Calculated properties

- intermetallic MgGaBi2 (space group P4/mmm, No. 123): r²SCAN+rVV10 electronic DOS at the Fermi energy 0.54 per eV per atom
- intermetallic Ni5Pt7 (space group C2/m, No. 12): r2SCAN electronic DOS at the Fermi energy 0.92 per eV per atom
- SrZnAl3 (space group Cmcm): r2SCAN electronic DOS at the Fermi energy 0.26 per eV per atom
- intermetallic Au3Sn2Bi (space group P21/m, No. 11): r2SCAN electronic DOS at the Fermi energy 0.43 per eV per atom
- Ca3Ge3Si (space group C2/m): r2SCAN electronic DOS at the Fermi energy 0.39 per eV per atom
- FeTi4S8 (space group C2/m): r2SCAN electronic DOS at the Fermi energy 0.44 per eV per atom
- praseodymium platinum iodide (Pr3PtI3) (space group I4132, No. 214): r²SCAN+rVV10 electronic DOS at the Fermi energy 0.56 per eV per atom
- Yb3Cu2O4Br2 (space group I4/mmm): r²SCAN+rVV10 electronic DOS at the Fermi energy 1.25 per eV per atom
- copper iron tin sulfide (Cu2FeSnS4) (space group P-42m, No. 111): r2SCAN electronic DOS at the Fermi energy 0.013 per eV per atom
- cadmium bismuth antimonide (CdBiSb) (space group P3m1, No. 156): r²SCAN+rVV10 electronic DOS at the Fermi energy 0.41 per eV per atom
- intermetallic LaRhCuAl5 (space group Imm2, No. 44): r2SCAN electronic DOS at the Fermi energy 0.32 per eV per atom
- niobium gallium silicide (Nb5GaSi2) (space group I4/mcm, No. 140): r2SCAN electronic DOS at the Fermi energy 0.28 per eV per atom
- protactinium ruthenium phosphide (Pa2Ru6P) (space group Fm-3m, No. 225): r2SCAN electronic DOS at the Fermi energy 0.48 per eV per atom
- intermetallic Rh5ZnGa6 (space group Immm, No. 71): r2SCAN electronic DOS at the Fermi energy 0.25 per eV per atom
- lithium protactinium oxide (LiPa2O5) (space group C2/c, No. 15): r2SCAN electronic DOS at the Fermi energy 0.26 per eV per atom
- intermetallic BaCa2Pd (space group Cmcm, No. 63): r2SCAN electronic DOS at the Fermi energy 0.49 per eV per atom
- lanthanum iridium oxide (LaIrO4) (space group P21/c, No. 14): r2SCAN electronic DOS at the Fermi energy 0.25 per eV per atom
- intermetallic YScGa2 (space group Amm2, No. 38): r2SCAN electronic DOS at the Fermi energy 0.61 per eV per atom
- Lu2Au2In (space group P4/mbm): r2SCAN electronic DOS at the Fermi energy 0.47 per eV per atom
- Ba3In2OsO9 (space group Immm): r2SCAN electronic DOS at the Fermi energy 0.34 per eV per atom
- intermetallic GaBi (space group P4/nmm, No. 129): r²SCAN+rVV10 electronic DOS at the Fermi energy 0.31 per eV per atom
- U3ZrC4 (space group P2/c): r2SCAN electronic DOS at the Fermi energy 0.70 per eV per atom
- Ni2FeGa (space group Fm-3m): r2SCAN electronic DOS at the Fermi energy 0.92 per eV per atom
- intermetallic Ti3CoPt2 (space group P4/mmm, No. 123): r2SCAN electronic DOS at the Fermi energy 0.84 per eV per atom
- scandium ruthenium germanide (Sc6Ru5Ge) (space group Immm, No. 71): r2SCAN electronic DOS at the Fermi energy 0.32 per eV per atom
- barium copper tantalum sulfide (Ba2CuTaS5) (space group Cmc21, No. 36): r2SCAN electronic DOS at the Fermi energy 0.10 per eV per atom
- intermetallic Mg4Ir3Cu (space group I4/mmm, No. 139): r2SCAN electronic DOS at the Fermi energy 0.42 per eV per atom
- intermetallic YMgFe (space group Cmcm, No. 63): r2SCAN electronic DOS at the Fermi energy 0.61 per eV per atom
- Y2Sc2Ge2O (space group I4/mmm, No. 139): r2SCAN electronic DOS at the Fermi energy 0.35 per eV per atom
- Pd2CuZn (space group P4/mmm): r2SCAN electronic DOS at the Fermi energy 0.17 per eV per atom
- intermetallic CePd5Al2 (space group I4/mmm, No. 139): r2SCAN electronic DOS at the Fermi energy 0.53 per eV per atom
- lanthanum nickel silicide (La3Ni4Si2) (space group C2/m, No. 12): r2SCAN electronic DOS at the Fermi energy 0.79 per eV per atom